DFT-PBE predicts that Ag3In [P-6m2] has a volume of the unit cell of 78.03 Å³, a number of atoms in the cell of 4 and a volume per atom of 19.51 Å³.
SevenNet-l3i5+D3(BJ) (machine-learned potential) gives Hg2Mg3S2Te3 [Cm] a volume of the unit cell of 595.1 Å³ and a number of atoms in the cell of 20.
DFT-PBEsol predicts that CrIr2Rh [Ama2] has a volume of the unit cell (16 atoms) of 211.3 Å³.
DFT-PBEsol predicts that ZnSc2S4 [Fd-3m] has a volume of the unit cell (Z = 8) of 1123 Å³.
PET-OMat-S (machine-learned potential) predicts that CrWN2 [P-6m2] has a volume of the unit cell of 38.27 Å³, a number of formula units Z of 1 and a volume per atom of 9.568 Å³.
DFT (LDA) predicts that Ga2S2Te [I4_1md] has a volume of the unit cell (20 atoms) of 486.6 Å³.
PET-OMAD-S (machine-learned potential) gives In2Ga5As7 [I-4m2] a volume of the unit cell (28 atoms) of 678.8 Å³.
r2SCAN+rVV10 gives MgGe2Bi2 [I4/mmm] a volume of the unit cell (Z = 2) of 261.5 Å³ and a volume per atom of 26.15 Å³.